Computed values

* Sr2Sc2CuAgTe6 [Amm2]: DFT-PBEsol conventional cell volume 656.4 Å³, number of formula units Z 2, volume per atom 27.35 Å³
* Nb5Ta3 [P4/mmm, #123]: DFT (r2SCAN) conventional cell volume 144.3 Å³, number of formula units Z 1, volume per atom 18.04 Å³